When FeCo [No. 166] is calculated with GGA-PBE, the magnetic moment is 4.22 μB per formula unit.

We ran r²SCAN on La(OH)2Cl [P21/m] and found that its net moment is 0.00 μB/formula unit.

We ran r²SCAN on Zr5Si4 [Pnma] and found that its net magnetic moment per formula unit is 0.00 μB.

When HfIr2Sn2Sb [No. 156] is calculated with r²SCAN, the total spin moment per formula unit is 0.00 μB.

When Y2ReIr3B4 [C2] is calculated with GGA-PBE, the total spin moment is 0.00 μB per formula unit.

When Ca3Pt3Ga [Cmcm] is calculated with revTPSS, the total spin moment is 0.00 μB per formula unit.

When SrVF6 [R-3m] is calculated with r²SCAN-L (remark: another spin order may be lower), the total magnetic moment is 1.00 μB per formula unit.

We ran r²SCAN on LiVRuGe [No. 216] and found that its net magnetic moment per formula unit is 0.00 μB.

When AlB2-type uranium diboride is calculated with r²SCAN (remark: the magnetic order is undecided), the net moment per formula unit is 1.20 μB.

We ran HSE06 on Ti3VO6 [R3] (remark: doubtful) and found that its total magnetic moment is 1.0 μB/formula unit.

We ran LDA on NaCl-type cobalt mononitride and found that its total spin moment per formula unit is 0.25 μB.

We ran PBE+U on K3Na3NiO4 [No. 186] (remark: another spin order may be lower) and found that its magnetic moment is 2.00 μB/formula unit.

When TaVSn2Se8 [No. 2] is calculated with rVV10 (remark: another spin order may be lower), the total spin moment is 1.26 μB per formula unit.

We ran r²SCAN on LaNi3Mn4O12 [No. 204] and found that its net moment per formula unit is 7.0 μB.

We ran HSE06 on Tb2CuInC [P4/mmm] (remark: another spin order may be lower) and found that its magnetic moment per formula unit is 12.72 μB.

When RuIr2Ge [No. 225] is calculated with LDA (VWN) (remark: another spin order may be lower), the net magnetic moment per formula unit is 1.21 μB.